DFT results

| Compound | Symmetry | Theory | Result |
|---|---|---|---|
| FrAgS | Cmcm | DFT (r2SCAN) | unit-cell volume 464.9 Å³; number of atoms in the cell 12 |
| SrLa₂Hg₃ | P4/mmm | hybrid DFT (HSE06) | unit-cell volume 184.5 Å³; number of formula units Z 1 |
| Y₃InGaN₅ | R3m | SevenNet-l3i5 (machine-learned potential) | unit-cell volume (hexagonal axes, Z = 3) 402.7 Å³ |
| Al₆As₂PSb₃ | Pmm2 | PET-OMat-S (machine-learned potential) | unit-cell volume (Z = 1) 313.9 Å³ |